When Sr3LiAu2Sn3 in R32 is calculated with PET-OMAD-S (machine-learned potential), the cell volume V (hexagonal axes) is 707.9 Å³, the number of formula units Z is 3 and the volume per atom is 26.22 Å³. When In₃Se₄ in R3̄m is calculated with r2SCAN+rVV10, the cell volume V (hexagonal axes, Z = 3) is 528.8 Å³. When NaBiTi2O6 in P4mm is calculated with AM05 (remark: doubtful: it relaxed to a cell whose proportions differ from the given one's by over 8%), the cell volume V is 121.5 Å³, the number of atoms in the cell is 10 and the volume per atom is 12.15 Å³. When ScMoV₄ in F4̄3m is calculated with r²SCAN, the cell volume V (24 atoms) is 362.4 Å³. When MoAgSbS in R3m is calculated with r2SCAN+rVV10, the cell volume V (hexagonal axes) is 235.9 Å³ and the number of atoms in the cell is 12. When BaSCl in C2/m is calculated with GGA-PBEsol, the cell volume V is 338.4 Å³ and the number of atoms in the cell is 12. We ran GGA-PBE on In₂AlN₃ in I4̄m2 and found that its cell volume V is 168.3 Å³ and its number of atoms in the cell is 12. When namansilite (NaMnSi₂O₆) is calculated with r2SCAN+rVV10, the cell volume V (Z = 4) is 420.4 Å³. We ran GGA-PBE on FeAg in P4/mmm and found that its cell volume V is 30.21 Å³ and its number of atoms in the cell is 2. We ran HSE on ordered ZrTa₀.₅Nb₂.₅S₆ in P1 and found that its cell volume V is 424.4 Å³ and its number of atoms in the cell is 20. When CsCl-type RuHf is calculated with LDA, the cell volume V is 32.18 Å³, the number of formula units Z is 1 and the volume per atom is 16.09 Å³. When Li₁₁RhGa₄ in P4̄3m is calculated with r²SCAN, the cell volume V is 244.2 Å³ and the number of formula units Z is 1.